compound & system & method & calculated direct gap Eg,dir [eV] \\
\hline
LaFI2 & two-dimensional crystal, two layers, turned 180°, I over La & DFT-LDA & 2.774 \\